Simulation summary

1. ZnMnBr$_4$ (P2/m): rev-vdW-DF2 cell volume 154.9 Å³, number of formula units Z 1
2. Sn$_2$CdS$_3$ (Imm2): r2SCAN+rVV10 cell volume (Z = 2) 300.4 Å³